Ac2CoGaO6 (space group Fm-3m, #225), element: Ac by r²SCAN+U, harmonic => ratio of upper to lower edge of the lowest phonon band gap (r2SCAN+U, 1 if no gap) 1.02, phonon zero-point energy EZP from r2SCAN with a Hubbard U correction 58.1 meV per atom, vibrational entropy at 298 K (r2SCAN+U) 221 J/(mol K), phonon heat capacity at 298 K in the harmonic approximation (r2SCAN+U) 201 J/(mol K), octahedral libration (tilt) frequency at the r²SCAN+U level (imaginary values given as negative) 12 1/cm, average vibrational frequency of Ac atoms (r2SCAN+U) 106 1/cm
α-NaFeO2 (space group R-3m) by harmonic phonons (r²SCAN+U, with PBE+U's Born charges) => ratio of upper to lower edge of the lowest phonon band gap (r2SCAN+U, 1 if no gap) 1, phonon zero-point energy EZP from r2SCAN with a Hubbard U correction 60.7 meV per atom, vibrational entropy at 298 K (r2SCAN+U) 74.4 J/(mol K), phonon heat capacity at 298 K in the harmonic approximation (r2SCAN+U) 80.4 J/(mol K); vs expt.: standard entropy = 88 J/(mol K) (trigonal, 298 K); NaFeO2 (phase not stated): heat capacity = 84.24 J/(mol K) (296.11 K)
Sr2MnFeO6 (space group Fm-3m, #225) by r²SCAN+U, harmonic => ratio of upper to lower edge of the lowest phonon band gap (r2SCAN+U, 1 if no gap) 1.11, phonon zero-point energy EZP from r2SCAN with a Hubbard U correction 53.5 meV per atom, vibrational entropy at 298 K (r2SCAN+U) 221 J/(mol K), octahedral libration (tilt) frequency at the r²SCAN+U level (imaginary values given as negative) 95 1/cm
ZnFe6O7 (space group R-3, #148) by harmonic phonons (r²SCAN+U, with PBEsol+U's Born charges) => ratio of upper to lower edge of the lowest phonon band gap (r2SCAN+U, 1 if no gap) 1, phonon zero-point energy EZP from r2SCAN with a Hubbard U correction 53.2 meV per atom, vibrational entropy at 298 K (r2SCAN+U) 307 J/(mol K), phonon heat capacity at 298 K in the harmonic approximation (r2SCAN+U) 294 J/(mol K)
NaVO2 (space group R-3m, #166) by harmonic phonons (r²SCAN+U, with PBEsol+U's Born charges) => ratio of upper to lower edge of the lowest phonon band gap (r2SCAN+U, 1 if no gap) 1, phonon zero-point energy EZP from r2SCAN with a Hubbard U correction 64.2 meV per atom, vibrational entropy at 298 K (r2SCAN+U) 69.6 J/(mol K), phonon heat capacity at 298 K in the harmonic approximation (r2SCAN+U) 78.4 J/(mol K)
Co3MnO4 (space group I4/mmm, #139) by r²SCAN+U, harmonic => ratio of upper to lower edge of the lowest phonon band gap (r2SCAN+U, 1 if no gap) 1, phonon zero-point energy EZP from r2SCAN with a Hubbard U correction 53.2 meV per atom, vibrational entropy at 298 K (r2SCAN+U) 172.8 J/(mol K)
Rb2TiF6 (space group P-3m1, #164), element: Ti by r²SCAN+U, harmonic => ratio of upper to lower edge of the lowest phonon band gap (r2SCAN+U, 1 if no gap) 1.06, phonon zero-point energy EZP from r2SCAN with a Hubbard U correction 44.8 meV per atom, vibrational entropy at 298 K (r2SCAN+U) 276.3 J/(mol K), phonon heat capacity at 298 K in the harmonic approximation (r2SCAN+U) 193.5 J/(mol K), average vibrational frequency of Ti atoms (r2SCAN+U) 362 1/cm, square root of the one-axis MSD of titanium atoms at 298 K calculated with r²SCAN+U 0.108 Å
O3-LiFeO2 by harmonic phonons (r²SCAN+U, with PBEsol+U's Born charges) => ratio of upper to lower edge of the lowest phonon band gap (r2SCAN+U, 1 if no gap) 1, phonon zero-point energy EZP from r2SCAN with a Hubbard U correction 65.9 meV per atom, vibrational entropy at 298 K (r2SCAN+U) 66.8 J/(mol K), phonon heat capacity at 298 K in the harmonic approximation (r2SCAN+U) 77.6 J/(mol K); vs expt.: LiFeO2 (phase not stated): standard entropy = 75.3 J/(mol K) (298 K), heat capacity = 82.8 J/(mol K) (298 K)
rutile-type FeF2 by harmonic phonons (r²SCAN+U, with PBEsol+U's Born charges) => ratio of upper to lower edge of the lowest phonon band gap (r2SCAN+U, 1 if no gap) 1, phonon zero-point energy EZP from r2SCAN with a Hubbard U correction 48.0 meV per atom, vibrational entropy at 298 K (r2SCAN+U) 73.8 J/(mol K), phonon heat capacity at 298 K in the harmonic approximation (r2SCAN+U) 64.5 J/(mol K); vs expt.: standard entropy = 87 J/(mol K) (tetragonal, 298 K), heat capacity = 68.12 J/(mol K) (rutile type, 298 K)
SrCrCl4 (space group I4/mcm, #140) by harmonic phonons (r²SCAN+U+rVV10, with PBE+U's Born charges) => ratio of upper to lower edge of the lowest phonon band gap (r2SCAN+U, 1 if no gap) 1.05, phonon zero-point energy EZP from r2SCAN with a Hubbard U correction 29.8 meV per atom, vibrational entropy at 298 K (r2SCAN+U) 216.6 J/(mol K), phonon heat capacity at 298 K in the harmonic approximation (r2SCAN+U) 141.0 J/(mol K)
LiCo2AlO4 (space group Cmmm), element: Li by harmonic phonons (r²SCAN+U, with PBEsol+U's Born charges) => ratio of upper to lower edge of the lowest phonon band gap (r2SCAN+U, 1 if no gap) 1, phonon zero-point energy EZP from r2SCAN with a Hubbard U correction 67.6 meV per atom, vibrational entropy at 298 K (r2SCAN+U) 133.6 J/(mol K), phonon heat capacity at 298 K in the harmonic approximation (r2SCAN+U) 152.8 J/(mol K), average vibrational frequency of Li atoms (r2SCAN+U) 278 1/cm, average force constant of lithium (r²SCAN+U) 35 N/m
LiNi2FeO4 (space group I4/mmm, #139) by harmonic phonons (r²SCAN+U, with PBE+U's Born charges) => ratio of upper to lower edge of the lowest phonon band gap (r2SCAN+U, 1 if no gap) 1, phonon zero-point energy EZP from r2SCAN with a Hubbard U correction 63.9 meV per atom, vibrational entropy at 298 K (r2SCAN+U) 139.2 J/(mol K), phonon heat capacity at 298 K in the harmonic approximation (r2SCAN+U) 156.8 J/(mol K)
CrBO3 (space group R-3c) by harmonic phonons (r²SCAN+U, with PBE+U's Born charges) => ratio of upper to lower edge of the lowest phonon band gap (r2SCAN+U, 1 if no gap) 1.02, phonon zero-point energy EZP from r2SCAN with a Hubbard U correction 107.5 meV per atom, vibrational entropy at 298 K (r2SCAN+U) 54.5 J/(mol K), phonon heat capacity at 298 K in the harmonic approximation (r2SCAN+U) 73.0 J/(mol K)
Li2NiF4 (space group Imma, #74) by harmonic phonons (r²SCAN+U, with PBE+U's Born charges) => ratio of upper to lower edge of the lowest phonon band gap (r2SCAN+U, 1 if no gap) 1, phonon zero-point energy EZP from r2SCAN with a Hubbard U correction 58.2 meV per atom, vibrational entropy at 298 K (r2SCAN+U) 137.2 J/(mol K), phonon heat capacity at 298 K in the harmonic approximation (r2SCAN+U) 142.8 J/(mol K)
perovskite ScCrO3 by harmonic phonons (r²SCAN+U, with PBEsol+U's Born charges) => ratio of upper to lower edge of the lowest phonon band gap (r2SCAN+U, 1 if no gap) 1.04, phonon zero-point energy EZP from r2SCAN with a Hubbard U correction 73.5 meV per atom, vibrational entropy at 298 K (r2SCAN+U) 78.0 J/(mol K), phonon heat capacity at 298 K in the harmonic approximation (r2SCAN+U) 91.5 J/(mol K)
rutile-type CrO2 by r²SCAN+U, harmonic => ratio of upper to lower edge of the lowest phonon band gap (r2SCAN+U, 1 if no gap) 1, phonon zero-point energy EZP from r2SCAN with a Hubbard U correction 78.2 meV per atom, vibrational entropy at 298 K (r2SCAN+U) 40.5 J/(mol K); vs expt.: standard entropy = 51 J/(mol K) (298 K)